cementite-type Pd$_{3}$Si (no spin) was studied in r²SCAN, where its volume equals 14.5 Å³ per atom.

the Ba-Ca-Ag compound BaCa$_{4}$Ag$_{2}$ (space group P2$_{1}$/m) was studied in r²SCAN, where its electrons per atom (filled shells, Ba 5p) equals 6.0, its band centre from the Fermi level (filled shells, Ba 5p) equals -14.53 eV, its electrons per atom (filled shells, Ag 4d) equals 9.9 and its band centre from the Fermi level (filled shells, Ag 4d) equals -5.02 eV.

Ag$_{2}$InAsS$_{4}$ (space group P1) was studied in r²SCAN, where its mean Bader basin volume (Ag) equals 19.8 Å³, its mean Bader basin volume (In) equals 16.3 Å³, its mean Bader basin volume (As) equals 17.6 Å³ and its mean Bader basin volume (S) equals 23.6 Å³.

A (10-14)-oriented surface of lithium ruthenium fluoride LiRuF$_{6}$ (space group R-3) (top layer F, then F) was studied in r²SCAN, where its surface energy equals 0.24 J/m².

Within r²SCAN, MgGa$_{2}$TeS$_{6}$ (space group C2/c) is found to have a shear modulus of 27.0 GPa, a Young's modulus of 68.9 GPa, a Poisson ratio of 0.28, a density of 3.69 g/cm³, a hydrostatic bulk modulus of 50.7 GPa and a universal anisotropy index of 0.23.

Within r²SCAN, the palladium platinum boride Pd$_{2}$Pt$_{5}$B$_{2}$ (space group P-1) is found to have a states at Fermi level with spin-orbit coupling of 0.53 per eV per atom.

Within r²SCAN, the Ca-Pt-Ag compound Ca$_{3}$PtAg$_{2}$ (space group Cmmm) is found to have a mean Bader charge (Ca) of 1.35 e, a mean Bader charge (Pt) of -1.82 e and a mean Bader charge (Ag) of -1.11 e.

the Ti-Ir-Bi compound TiIrBi (space group F-43m) (on the lattice of TiCoBi) was studied in r²SCAN, where its calculated band gap equals 1.16 eV.